Simulation summary

KCl3 [P-1]; r2SCAN; volume of the conventional unit cell 257.2 Å³; number of formula units Z 2
Zr2VSe6 [R-3]; r2SCAN+D3(BJ); unit cell volume (hexagonal axes, Z = 3) 636.3 Å³